{"compound": "Mn2PtNi9", "space_group": "P4/mmm", "method": "PBE", "conventional cell volume [Å³]": 140.3, "number of formula units Z": 1}
{"compound": "Na₂CuBi₃ZrS₈", "space_group": "C2/m", "method": "PBEsol", "conventional cell volume [Å³]": 679.7, "number of atoms in the cell": 30}
{"compound": "CdZn₄Se₄Te", "space_group": "R3m", "method": "r2SCAN", "conventional cell volume (hexagonal axes) [Å³]": 749.1, "number of formula units Z": 3}
{"compound": "Pt", "space_group": "Fm-3m", "method": "SevenNet-l3i5 (machine-learned potential)", "conventional cell volume (4 atoms) [Å³]": 62.90}
{"compound": "MgMn₂PbO₆", "space_group": "R3", "method": "MACE-MPA-0 (machine-learned potential)", "remark": "doubtful: this method may have relaxed the cell to another structure than the given one", "conventional cell volume (hexagonal axes, Z = 3) [Å³]": 346.1}
{"compound": "Mg2PtRhCu4", "space_group": "I4/mmm", "method": "vdW-DF-cx", "conventional cell volume [Å³]": 214.4, "number of atoms in the cell": 16}
{"compound": "ordered Pd₂In₀.₅Al₀.₅", "space_group": "P4/nmm", "method": "r2SCAN+rVV10", "conventional cell volume (12 atoms) [Å³]": 182.0}
{"compound": "cubic RbNiF₃", "space_group": "Pm-3m", "method": "PBE+U", "conventional cell volume (Z = 1) [Å³]": 69.79}
{"compound": "Mg₂SeTe", "space_group": "P3m1", "method": "r2SCAN+D3(BJ)", "conventional cell volume [Å³]": 117.1, "number of formula units Z": 1}
{"compound": "IrAgCuAl₉", "space_group": "P4mm", "method": "MACE-MPA-0 (machine-learned potential)", "conventional cell volume [Å³]": 182.7, "number of formula units Z": 1}
{"compound": "Rb₂Li₂SiO₄", "space_group": "P-1", "method": "r2SCAN", "conventional cell volume (Z = 2) [Å³]": 255.6, "volume per atom [Å³]": 14.20}
{"compound": "Mg₂GaBiN₄", "space_group": "Pmc2₁", "method": "PET-OMAD-S+D3(BJ) (machine-learned potential)", "conventional cell volume (16 atoms) [Å³]": 212.0}
{"compound": "K₃Ag₂PdBr₉", "space_group": "P-3m1", "method": "r2SCAN+rVV10", "conventional cell volume (15 atoms) [Å³]": 438.8}
{"compound": "CaTaPd₆", "space_group": "P4/mmm", "method": "r2SCAN", "conventional cell volume [Å³]": 128.6, "number of atoms in the cell": 8, "volume per atom [Å³]": 16.08}
{"compound": "Rb₂LaBiS₄", "space_group": "P2/m", "method": "r2SCAN+SOC", "conventional cell volume (Z = 1) [Å³]": 239.5}
{"compound": "Cr₂MoRh₉", "space_group": "P-3m1", "method": "PET-OMat-S (machine-learned potential)", "conventional cell volume (12 atoms) [Å³]": 166.3}
{"compound": "TmBi₂O₄I", "space_group": "P4/mmm", "method": "r2SCAN+rVV10", "conventional cell volume [Å³]": 142.6, "number of atoms in the cell": 8, "volume per atom [Å³]": 17.83}
{"compound": "InSbTe₃", "space_group": "R3m", "method": "PBE+D3(BJ)", "conventional cell volume (hexagonal axes, Z = 3) [Å³]": 461.9, "volume per atom [Å³]": 30.79}
{"compound": "IrAgCu₃", "space_group": "Cm", "method": "r2SCAN", "conventional cell volume [Å³]": 133.4, "number of formula units Z": 2, "volume per atom [Å³]": 13.34}
{"compound": "CuNi2IrO6", "space_group": "P1", "method": "r2SCAN+U", "conventional cell volume [Å³]": 101.6, "number of formula units Z": 1}
{"compound": "alpha-TbB₃O₆", "method": "r2SCAN", "conventional cell volume [Å³]": 383.6, "number of formula units Z": 4}
{"compound": "Y2GeO5", "space_group": "C2/c", "method": "r2SCAN", "conventional cell volume [Å³]": 903.7, "number of atoms in the cell": 64}
{"compound": "Hf₂ZrGaN", "space_group": "Cmcm", "method": "r2SCAN", "conventional cell volume [Å³]": 331.6, "number of atoms in the cell": 20}
{"compound": "MnRhP", "space_group": "P-62m", "method": "r2SCAN", "conventional cell volume [Å³]": 121.1, "number of formula units Z": 3, "volume per atom [Å³]": 13.46}